First-principles data

CsCl-type CoAl by a calculation of the electrons' pair interaction (RPA screening on LDA's bands, with Morel-Anderson retardation) => renormalised Coulomb pseudopotential (phonon energy 25 meV) 0.09